With r2SCAN+rVV10, we obtain for VNbS5 (P2_1/m) a single-crystal elastic constant C46 of -13.6 GPa.

Calculations on Pd4Y2GeSi3 (P-4m2) with DFT-r2SCAN yield a single-crystal elastic constant C11 of 187 GPa, a single-crystal elastic constant C13 of 120 GPa, a single-crystal elastic constant C33 of 187 GPa and a single-crystal elastic constant C66 of 35.6 GPa.

Calculations on In2Pd2Y3 (Cmmm) with DFT-r2SCAN yield a single-crystal elastic constant C11 of 99.1 GPa, a single-crystal elastic constant C12 of 64.7 GPa, a single-crystal elastic constant C13 of 68.7 GPa, a single-crystal elastic constant C22 of 108 GPa, a single-crystal elastic constant C23 of 46.6 GPa and a single-crystal elastic constant C33 of 101 GPa.

Calculations on AlMnFe2 (P4/mmm) with DFT-r2SCAN yield a single-crystal elastic constant C11 of 166 GPa, a single-crystal elastic constant C12 of 168 GPa, a single-crystal elastic constant C13 of 110 GPa, a single-crystal elastic constant C33 of 258 GPa and a single-crystal elastic constant C44 of 94.7 GPa.